Formula	Symmetry	Theory	Result
copper gallium zirconium oxide Cu$_8$Ga$_7$ZrO$_{16}$	P1	DFT (r2SCAN)	unit cell volume 385.0 Å³; number of atoms in the cell 32
Ir$_2$Pt$_2$GeSi$_3$	Pm	DFT (r2SCAN)	unit cell volume 120.0 Å³; number of atoms in the cell 8
Hf2VCr2N5	R3m	MACE-MPA-0 (machine-learned potential)	unit cell volume (hexagonal axes) 291.9 Å³; number of formula units Z 3; volume per atom 9.729 Å³
Co$_4$GeSi$_3$	R3	PET-OMat-S (machine-learned potential)	unit cell volume (hexagonal axes) 270.1 Å³; number of atoms in the cell 24; volume per atom 11.26 Å³